When Pd2C (Cmcm, #63) is calculated with r2SCAN, the unit cell volume (Z = 32) is 1243 Å³.

We ran r2SCAN on YbPt3Ga2 (P6/mmm, #191) and found that its volume of the unit cell (Z = 1) is 105.9 Å³.